Crystal & Space group & Theory & Result \\
\hline
In3La2N5 & P2_1 & DFT-r2SCAN & unit cell volume 356.8 Å³; number of formula units Z 2 \\
V12O29 & C2/m & r2SCAN+U & unit cell volume (82 atoms) 964.3 Å³ \\